- Ti2Ni3Bi3 (space group P3_112): r2SCAN+rVV10 (remark: the magnetic order is undecided) total magnetic moment 0.18 μB per formula unit
- Na2VS2F (space group C2/m): HISS total magnetic moment 0.00 μB per formula unit
- Hf6Al7 (space group R-3m): DFT-r2SCAN total magnetic moment 0.00 μB per formula unit
- MnPt3Ni12 (space group P4/mmm): WC (remark: another spin order may be lower) total magnetic moment 11.55 μB per formula unit
- Lu2RuTl (space group P4/mmm): DFT-r2SCAN total magnetic moment 0.00 μB per formula unit
- CuInHfSe3 (space group Cmcm): DFT-r2SCAN total magnetic moment 0.00 μB per formula unit
- Co2Ir (space group Pnma): DFT-r2SCAN total magnetic moment 4.80 μB per formula unit
- chromium trifluoride (space group R-3c): r2SCAN+U total magnetic moment 0.00 μB per formula unit